crystal  symmetry  functional  result
Ni5Pd  Cmmm  r²SCAN  mean Bader charge on nickel atoms 0.08 e; mean Bader charge on palladium atoms -0.39 e
C6H6CdN8O4  C2/c  r²SCAN+rVV10  mean Bader charge on cadmium atoms 1.41 e; mean Bader charge on carbon atoms 1.06 e; mean Bader charge on oxygen atoms -1.27 e; mean Bader charge on nitrogen atoms -0.46 e; mean Bader charge on hydrogen atoms 0.16 e
Ca2Rh2Cd  Immm  r²SCAN  mean Bader charge on calcium atoms 1.33 e; mean Bader charge on rhodium atoms -1.23 e; mean Bader charge on cadmium atoms -0.21 e
FeRu3  Pmmn  r²SCAN  mean Bader charge on iron atoms 0.47 e; mean Bader charge on ruthenium atoms -0.16 e
Sr2Ca6Ni  Fm-3m  r²SCAN  mean Bader charge on strontium atoms 0.73 e; mean Bader charge on calcium atoms 0.35 e; mean Bader charge on nickel atoms -3.56 e
Gd3Co3Ga  Cmcm  r²SCAN  mean Bader charge on gadolinium atoms 1.26 e; mean Bader charge on cobalt atoms -1.03 e; mean Bader charge on gallium atoms -0.71 e
Mg2Ag5In5  Pmmm  r²SCAN  mean Bader charge on magnesium atoms 1.38 e; mean Bader charge on silver atoms -0.57 e; mean Bader charge on indium atoms 0.02 e
La3Zn2In2  C2/m  r²SCAN  mean Bader charge on lanthanum atoms 1.25 e; mean Bader charge on zinc atoms -0.77 e; mean Bader charge on indium atoms -1.11 e
Sr6N3H2Br  P-3m1  r²SCAN  mean Bader charge on strontium atoms 1.41 e; mean Bader charge on nitrogen atoms -2.00 e; mean Bader charge on hydrogen atoms -0.80 e; mean Bader charge on bromine atoms -0.84 e
MgZr5In4  P4/mmm  r²SCAN  mean Bader charge on magnesium atoms 1.15 e; mean Bader charge on zirconium atoms 0.47 e; mean Bader charge on indium atoms -0.87 e
KLi3TiO4  P-1  r²SCAN  mean Bader charge on potassium atoms 0.81 e; mean Bader charge on lithium atoms 0.89 e; mean Bader charge on titanium atoms 2.16 e; mean Bader charge on oxygen atoms -1.41 e
ordered Sc3Ga0.25Al0.75  P4/mmm  r²SCAN  mean Bader charge on scandium atoms 0.93 e; mean Bader charge on gallium atoms -2.37 e; mean Bader charge on aluminum atoms -2.37 e
CrNi6Rh2  C2/m  r²SCAN  mean Bader charge on chromium atoms 0.93 e; mean Bader charge on nickel atoms -0.01 e; mean Bader charge on rhodium atoms -0.45 e
WNi9In2  P4/mmm  r²SCAN  mean Bader charge on tungsten atoms 0.85 e; mean Bader charge on nickel atoms -0.21 e; mean Bader charge on indium atoms 0.53 e
C6H16BrN  P21  r²SCAN+rVV10  mean Bader charge on carbon atoms 0.08 e; mean Bader charge on hydrogen atoms 0.09 e; mean Bader charge on nitrogen atoms -1.10 e; mean Bader charge on bromine atoms -0.74 e
Er6CoTe2  Amm2  r²SCAN+rVV10  mean Bader charge on erbium atoms 0.97 e; mean Bader charge on cobalt atoms -2.39 e; mean Bader charge on tellurium atoms -1.72 e
LaRhSe  P3m1  r²SCAN  mean Bader charge on lanthanum atoms 1.59 e; mean Bader charge on rhodium atoms -0.70 e; mean Bader charge on selenium atoms -0.89 e
Ca2ScHfSb4  P2/m  r²SCAN+rVV10  mean Bader charge on calcium atoms 1.40 e; mean Bader charge on scandium atoms 1.58 e; mean Bader charge on hafnium atoms 1.64 e; mean Bader charge on antimony atoms -1.50 e
Mg3Pd2Au3  Pmmm  r²SCAN  mean Bader charge on magnesium atoms 1.60 e; mean Bader charge on palladium atoms -0.89 e; mean Bader charge on gold atoms -1.01 e
LaY2ScSe4  P2/m  r²SCAN  mean Bader charge on lanthanum atoms 1.49 e; mean Bader charge on yttrium atoms 1.71 e; mean Bader charge on scandium atoms 1.56 e; mean Bader charge on selenium atoms -1.61 e
TiRuRhPt  Pmmm  r²SCAN  mean Bader charge on titanium atoms 1.57 e; mean Bader charge on ruthenium atoms -0.23 e; mean Bader charge on rhodium atoms -0.43 e; mean Bader charge on platinum atoms -0.92 e
Mn4Al13Si4  F-43m  r²SCAN  mean Bader charge on manganese atoms -2.08 e; mean Bader charge on aluminum atoms 1.10 e; mean Bader charge on silicon atoms -1.49 e
Co2Ni3Rh  C2/m  r²SCAN  mean Bader charge on cobalt atoms 0.19 e; mean Bader charge on nickel atoms -0.01 e; mean Bader charge on rhodium atoms -0.35 e
Cu3SbSe3  Pnma  r²SCAN  mean Bader charge on copper atoms 0.39 e; mean Bader charge on antimony atoms 0.88 e; mean Bader charge on selenium atoms -0.68 e
MoRh7  Fm-3m  r²SCAN  mean Bader charge on molybdenum atoms 0.98 e; mean Bader charge on rhodium atoms -0.14 e
Ba2Ca6Mg  C2/m  r²SCAN  mean Bader charge on barium atoms 0.62 e; mean Bader charge on calcium atoms 0.05 e; mean Bader charge on magnesium atoms -1.52 e
Sr3Pd4As4  Pmmm  r²SCAN  mean Bader charge on strontium atoms 1.43 e; mean Bader charge on palladium atoms -0.46 e; mean Bader charge on arsenic atoms -0.62 e
C7H2F5NO  P21/c  r²SCAN+rVV10  mean Bader charge on carbon atoms 0.70 e; mean Bader charge on hydrogen atoms 0.51 e; mean Bader charge on oxygen atoms -1.25 e; mean Bader charge on nitrogen atoms -1.34 e; mean Bader charge on fluorine atoms -0.67 e
Pd2PtSn  P4/mmm  r²SCAN  mean Bader charge on palladium atoms -0.20 e; mean Bader charge on platinum atoms -0.61 e; mean Bader charge on tin atoms 1.01 e
Sr2Y2Cu2O7  Ima2  r²SCAN+U  mean Bader charge on strontium atoms 1.59 e; mean Bader charge on yttrium atoms 2.17 e; mean Bader charge on copper atoms 1.10 e; mean Bader charge on oxygen atoms -1.39 e
LaMg3Ir  P21/m  r²SCAN  mean Bader charge on lanthanum atoms 1.26 e; mean Bader charge on magnesium atoms 0.72 e; mean Bader charge on iridium atoms -3.43 e
Ca3Pd7P4  C2/m  r²SCAN  mean Bader charge on calcium atoms 1.40 e; mean Bader charge on palladium atoms -0.30 e; mean Bader charge on phosphorus atoms -0.53 e